First-principles data

formula  symmetry  method  remark  result
MoSeF7  P3m1, trigonal  r2SCAN+U+rVV10  -  volume of the conventional unit cell 419.9 Å³; number of formula units Z 3
Co2TaGa  Fm-3m  DFT (r2SCAN)  -  volume of the conventional unit cell 206.6 Å³; number of atoms in the cell 16
Li2PdSn  F-43m  r2SCAN+rVV10  -  volume of the conventional unit cell (16 atoms) 251.2 Å³
Pb3VO5  I4/mcm  SevenNet-l3i5 (machine-learned potential)  doubtful: it relaxed to a cell whose proportions differ from the given one's by over 8%  volume of the conventional unit cell (Z = 4) 575.8 Å³
Co8Sn  I4/mmm, tetragonal  SOGGA  -  volume of the conventional unit cell 201.2 Å³; number of formula units Z 2
Pb6SiO8  F-43m, cubic  MS-B86bl  -  volume of the conventional unit cell (Z = 4) 1246 Å³
GdY2Pd3  P4/mmm, tetragonal  DFT (r2SCAN)  -  volume of the conventional unit cell (Z = 1) 129.5 Å³
IrGaGe  R-3m  DFT-PBEsol  -  volume of the conventional unit cell (hexagonal axes) 306.4 Å³; number of formula units Z 6
wurtzite-derived Mg2PN3  -  DFT (LDA)  -  volume of the conventional unit cell 253.3 Å³; number of formula units Z 4
Cd2Hg2SeTe3  P3m1  PET-OMat-S (machine-learned potential)  -  volume of the conventional unit cell 280.8 Å³; number of atoms in the cell 8; volume per atom 35.10 Å³
CaY3BiSi3O13  P-3, trigonal  DFT (r2SCAN)  -  volume of the conventional unit cell (Z = 2) 523.3 Å³; volume per atom 12.46 Å³
VIrAl2  Fm-3m, cubic  DFT (LDA)  -  volume of the conventional unit cell 215.7 Å³; number of formula units Z 4; volume per atom 13.48 Å³
Ca2MgAuN  P4/mmm, tetragonal  DFT (r2SCAN)  -  volume of the conventional unit cell 99.20 Å³; number of atoms in the cell 5
Cs2TlAlCl6  Fm-3m, cubic  DFT (r2SCAN)  -  volume of the conventional unit cell 1244 Å³; number of atoms in the cell 40
GdCo3Pt2  P6/mmm, hexagonal  MACE-MPA-0 (machine-learned potential)  -  volume of the conventional unit cell (6 atoms) 96.23 Å³
β-cristobalite SiO2  Fd-3m, cubic  DFT (LDA)  -  volume of the conventional unit cell 408.5 Å³; number of atoms in the cell 24
InBAsSb  P4/mmm, tetragonal  DFT (r2SCAN)  -  volume of the conventional unit cell 82.70 Å³; number of formula units Z 1
Ga3AlN2As2  Pm  DFT (r2SCAN)  -  volume of the conventional unit cell 129.9 Å³; number of formula units Z 1
MgGaS2Cl  P321, trigonal  r2SCAN+rVV10  -  volume of the conventional unit cell (70 atoms) 1525 Å³
Hf10Ga6N  P-31m, trigonal  DFT-PBEsol  -  volume of the conventional unit cell 301.7 Å³; number of formula units Z 1
SiSTe  P21/c, monoclinic  rev-vdW-DF2  -  volume of the conventional unit cell 345.0 Å³; number of atoms in the cell 12
Mg3Ni2In2  R-3m, rhombohedral  PET-OMat-S (machine-learned potential)  -  volume of the conventional unit cell (hexagonal axes) 377.2 Å³; number of atoms in the cell 21
NaSn8Ge22MoTe32  Cm, monoclinic  r2SCAN+rVV10  -  volume of the conventional unit cell (128 atoms) 3667 Å³; volume per atom 28.65 Å³
Ga4Al2N5P  P3m1, trigonal  DFT (r2SCAN)  -  volume of the conventional unit cell (Z = 1) 148.8 Å³; volume per atom 12.40 Å³